DFT results

Task: estimate the DFT (r2SCAN) result for Nd2PdO4 (space group Cmce) (remark: 4f moments left out).
Answer: total spin moment per formula unit 0.00 μB